Task: estimate the HSE12s result for Ga2SnTe4 [C2/m] (remark: doubtful: this method may have relaxed the cell to another structure than the given one).
Answer: volume of the conventional unit cell 473.9 Å³ and number of formula units Z 2

Task: estimate the r2SCAN+rVV10 result for KAu3Te2 [No. 164].
Answer: unit cell volume (6 atoms) 187.0 Å³

Task: estimate the DFT-PBE result for CoAg [No. 221].
Answer: unit cell volume (2 atoms) 28.95 Å³

Q: What does DFT (r2SCAN) give for Ca2Sn3GeP4 [No. 166]?
A: The unit cell volume (hexagonal axes) is 1451 Å³, the number of formula units Z is 6 and the volume per atom is 24.18 Å³.

Q: What does DFT (r2SCAN) give for Fe5Ge2B [No. 140]?
A: The unit cell volume is 363.2 Å³ and the number of atoms in the cell is 32.

Task: estimate the DFT (r2SCAN) result for Li2Au5Al [Pbam].
Answer: unit cell volume 253.4 Å³ and number of atoms in the cell 16

Q: What does DFT (r2SCAN) give for YScAlN3 [No. 156]?
A: The volume of the conventional unit cell is 68.54 Å³, the number of formula units Z is 1 and the volume per atom is 11.42 Å³.

Q: What does DFT (r2SCAN) give for TcPoS [No. 216]?
A: The cell volume (48 atoms) is 1105 Å³.

Q: What does DFT-PBEsol give for NbAl5 [P6322]?
A: The unit cell volume (12 atoms) is 192.0 Å³.

Q: What does DFT (r2SCAN) give for C15 ScAl2 [Fd-3m]?
A: The unit cell volume (24 atoms) is 431.6 Å³.

Q: What does DFT-PBEsol give for Ag5Cu2 [I4/mmm]?
A: The unit-cell volume (Z = 2) is 212.1 Å³.

Task: estimate the DFT (r2SCAN) result for CaAu10Al2 [No. 69].
Answer: volume of the conventional unit cell 977.1 Å³, number of formula units Z 4 and volume per atom 18.79 Å³

Task: estimate the DFT-PBEsol result for Ta3Nb2 [No. 166].
Answer: unit-cell volume (hexagonal axes) 263.9 Å³, number of atoms in the cell 15 and volume per atom 17.59 Å³

Q: What does SevenNet-l3i5 (machine-learned potential) give for LiCd2Al2 [No. 129]?
A: The unit-cell volume is 220.4 Å³ and the number of atoms in the cell is 10.

Task: estimate the PET-OMat-S (machine-learned potential) result for Sr2FeBiO6 [No. 225] (remark: not the ground state).
Answer: volume of the conventional unit cell (40 atoms) 555.6 Å³

Task: estimate the PBE+D3 result for thallium tetrathiophosphate [No. 62] (remark: D3 may have made this false).
Answer: conventional cell volume (32 atoms) 921.9 Å³ and volume per atom 28.81 Å³

Task: estimate the r2SCANh result for CuFeO(PO4) [No. 15].
Answer: volume of the conventional unit cell (32 atoms) 342.4 Å³

Q: What does DFT-PBE give for terbium metaborate [No. 72]?
A: The unit cell volume (Z = 4) is 404.8 Å³.

Q: What does DFT (r2SCAN) give for NaLi2LaBi2 [No. 164]?
A: The unit cell volume is 155.4 Å³ and the number of atoms in the cell is 6.

Task: estimate the DFT (r2SCAN) result for Rb2NaTmF6 [No. 87].
Answer: volume of the unit cell 335.4 Å³, number of atoms in the cell 20 and volume per atom 16.77 Å³

Task: estimate the DFT (r2SCAN) result for MgCa2F6 [No. 162].
Answer: unit-cell volume (9 atoms) 120.6 Å³

Task: estimate the optPBE-vdW result for CuLaPd [No. 189].
Answer: unit cell volume 193.8 Å³ and number of formula units Z 3

Task: estimate the DFT (r2SCAN) result for LuScTa2O8 [C2].
Answer: unit cell volume 275.8 Å³, number of atoms in the cell 24 and volume per atom 11.49 Å³

Task: estimate the DFT (r2SCAN) result for Ni3Ru5Ge2Si2 [No. 6].
Answer: volume of the unit cell (Z = 1) 150.9 Å³

Q: What does DFT (r2SCAN) give for WPtAl [P4/nmm]?
A: The cell volume is 91.18 Å³ and the number of formula units Z is 2.

Q: What does PET-MAD-S 1.6 (machine-learned potential) give for GeSiO4 [Cc]?
A: The unit cell volume is 371.0 Å³ and the number of formula units Z is 4.

Q: What does DFT (r2SCAN) give for Ag2HgSiTe4 [No. 121]?
A: The volume of the unit cell is 505.1 Å³ and the number of formula units Z is 2.

Task: estimate the PBE+U result for MgGd2PtO6 [No. 14].
Answer: unit-cell volume (20 atoms) 242.2 Å³

Task: estimate the DFT (r2SCAN) result for In4BiSb3O8 [No. 166].
Answer: volume of the conventional unit cell (hexagonal axes) 775.3 Å³ and number of atoms in the cell 48

Q: What does PET-MAD-S 1.6 (machine-learned potential) give for MgLa2TaO6 [R-3]?
A: The unit cell volume (hexagonal axes, Z = 3) is 377.5 Å³ and the volume per atom is 12.58 Å³.

Task: estimate the r2SCAN+rVV10 result for InAuS [No. 28] (remark: doubtful: it relaxed to a cell whose proportions differ from the given one's by over 8%).
Answer: cell volume V 302.1 Å³ and number of atoms in the cell 12

Q: What does DFT-PBE give for Li2NiMnO4 [P1]?
A: The volume of the conventional unit cell is 137.8 Å³ and the number of formula units Z is 2.